Simulation summary

At the r²SCAN+rVV10 level, NaHF2(01-12) [R-3m]/HfO2(100) [Pca21] shows an ideal work of separation (W_sep) of 0.776 J/m2, a minimum interfacial distance of 2.16 Å and an interface dipole Δ of -2.52 eV.
At the BEEF-vdW level, CrRu3 in Pm-3m shows an average DOS within approximately ±0.2 eV of the Fermi level of 1.155 states/eV per atom and an avg. Fermi velocity vF of 4.201 10⁵ m/s.
According to DFT-r2SCAN, IrMg3Ru2Sn3 in P-62m has an absorption cross section per unit volume of a small sphere in water from 400 to 700 nm of 17 μm²/μm³ and an absorption cross section per unit volume of a small sphere in water from 700 to 1350 nm of 6.6 μm²/μm³.
At the r²SCAN+rVV10 level, Ba2CuPd in R3m shows an unscreened free-electron (Drude) plasma energy of 3.37 eV, a minimum principal-axis bare plasma energy ħω_p,min of 3.10 eV, a lowest plasmon frequency of 6.04 eV, a plasmonic quality factor −ε1/ε2 at 633 nm of 0.09, a solar energy absorption of an opaque layer of 53 % and a T_lum (film thickness 10 nm) of 46 %.